First-principles data

Calculations on Fm-3m Cs2TeCl6(110) on Fm-3m PbSe(110) with r²SCAN+rVV10 yield a work of separation (WoS) of 0.382 J m⁻², a closest atomic contact across the interface of 2.53 Å and an interfacial dipole of 0.118 eV.